Crystal	Space group	Theory	Remark	Result
Sr₂ScNbO₆	R-3, no. 148	HSE06	-	cell volume (hexagonal axes) 390.9 Å³; number of atoms in the cell 30; volume per atom 13.03 Å³
GeSi4O(AsO4)6	R-3	r²SCAN	-	cell volume (hexagonal axes) 1454 Å³; number of atoms in the cell 108
Pb₃Si₄C₂Ge₅	R3m, no. 160	PBEsol	-	cell volume (hexagonal axes, Z = 3) 910.3 Å³
ilmenite-type silver antimonate	-	MACE-MPA-0 (machine-learned potential)	-	cell volume (hexagonal axes) 429.4 Å³; number of atoms in the cell 30
Mn₂MoF₇	P2₁, no. 4	r²SCAN+U	-	cell volume 282.8 Å³; number of formula units Z 2
IrCo₆	Cmcm, no. 63	PBEsol	-	cell volume (28 atoms) 328.4 Å³
BaBi₂O₆	P-31m, no. 162	r²SCAN	-	cell volume (9 atoms) 157.6 Å³
Pd₄Al₃Ge	R3, no. 146	PET-MAD-S 1.6 (machine-learned potential)	-	cell volume (hexagonal axes, 24 atoms) 350.1 Å³; volume per atom 14.59 Å³
Cs3F2Cl	P-3m1	PET-MAD-S 1.6 (machine-learned potential)	-	cell volume 188.9 Å³; number of atoms in the cell 6
MgCd₂S₃	P-3m1, no. 164	AM05	-	cell volume (6 atoms) 114.5 Å³
KBeH3	R3m	r²SCAN	-	cell volume (hexagonal axes, 15 atoms) 212.6 Å³
Ba2HfZrN4	I-4	PBEsol	-	cell volume 299.7 Å³; number of formula units Z 2
Ta₂Os	P-3m1, no. 164	HSE06	-	cell volume 98.29 Å³; number of formula units Z 2
Rb₃LuBr₆	R-3c, no. 167	r²SCAN+rVV10	-	cell volume (hexagonal axes, 60 atoms) 2236 Å³
Ta5Mo	P-3m1	r²SCAN	-	cell volume 105.9 Å³; number of formula units Z 1; volume per atom 17.64 Å³
NaAg₂AlCl₆	Fm-3m, no. 225	PET-MAD-S 1.6 (machine-learned potential)	-	cell volume (Z = 4) 922.2 Å³
Co₅Al	P-62m, no. 189	PBEsol	-	cell volume (6 atoms) 64.21 Å³
Cu₂CdPbS₄	I-42m, no. 121	PBEsol	-	cell volume (16 atoms) 344.1 Å³
Zr₂Ni	I4/mcm, no. 140	PBE	-	cell volume (12 atoms) 221.4 Å³; volume per atom 18.45 Å³
silicon tetraiodide	I-43m, no. 217	r²SCAN+D3(BJ)	doubtful: two programs disagree under rev-vdW-DF2	cell volume (10 atoms) 497.4 Å³
Ti₃SbN	Pm-3m, no. 221	r²SCAN	-	cell volume 74.10 Å³; number of formula units Z 1; volume per atom 14.82 Å³
scandium monoxide	Pm-3m, no. 221	r²SCAN	-	cell volume 80.10 Å³; number of atoms in the cell 6; volume per atom 13.35 Å³
Nd₂BiO₂	I4/mmm, no. 139	r²SCAN+rVV10	-	cell volume (Z = 2) 221.5 Å³
Li₄MoRu₃P₄	Amm2, no. 38	MACE-MPA-0 (machine-learned potential)	-	cell volume (24 atoms) 376.5 Å³
Ti₂CoNiSi₂	Pmc2₁, no. 26	r²SCAN	-	cell volume (Z = 2) 154.4 Å³
Ti₈CO₃	C2/m, no. 12	r²SCAN	-	cell volume 296.2 Å³; number of atoms in the cell 24
YNaSn2S4	P2/m	SCAN+rVV10	-	cell volume (8 atoms) 186.8 Å³; volume per atom 23.35 Å³
NaMgHf₂B₆	P-3m1, no. 164	r²SCAN	-	cell volume 234.2 Å³; number of formula units Z 2; volume per atom 11.71 Å³
BaIn₂Cl₆	P-6c2, no. 188	r²SCAN	-	cell volume (18 atoms) 608.2 Å³
Pd₂Te	P6₃/mmc, no. 194	r²SCAN+rVV10	-	cell volume (6 atoms) 115.4 Å³
La₃Au₂Pb₄	C2/m, no. 12	r²SCAN+SOC	-	cell volume 532.8 Å³; number of formula units Z 2
lead dioxide	P2/m, no. 10	r²SCAN	-	cell volume (Z = 25) 1190 Å³; volume per atom 15.87 Å³